Formula, Space group, Case, Functional, Result
PrOBr, P4/nmm, "O on Br's site, in the growth that favours it most", r²SCAN+rVV10 with HSE06 band edges, charge-state 0 formation energy (EF at the VB maximum) 1.93 eV; charge-state -1 formation energy (EF at the VB maximum) 4.00 eV
Bi3SbS6, Cmc2_1, -, r²SCAN + spin-orbit coupling, spin-splitting energy ΔE (VB) 11 meV; valence-band spin-splitting strength αv 0.22 eV Å; energy separation of the spin-split conduction bands 54 meV; conduction band spin splitting parameter αc 0.74 eV Å
K4Be3O5, C2/c, -, r²SCAN, highest LO frequency of the IR-active modes 1204 cm^-1
InSn, P4/mmm, -, r²SCAN, "CIELAB lightness 95; CIELAB a* (+ red, − green) -1; CIELAB b* 0.00; CIE 1976 a,b chroma 1"
AgGa3Al, Pmma, -, r²SCAN, DOS at EF 0.30 per eV per atom
NaCe2N3, Immm, -, r²SCAN, ΔEf -1.3 eV/atom
Ho7Rh3, P6_3mc, -, r²SCAN, C_abs/V of a small sphere in water (400–700 nm) 16 μm²/μm³; C_abs/V of a small sphere in water (700–1350 nm) 5.4 μm²/μm³
ordered Ga1.5Al0.5O3, P-1, "gallium-site cerium, Wyckoff 2i, x = 0.08, y = 0.32, z = 0.19, growth conditions giving the defect its lowest formation energy", r²SCAN with HSE06 band edges, charge-state +1 formation energy (EF at the VB maximum) -1.07 eV; charge-state 0 formation energy (EF at the VB maximum) 2.48 eV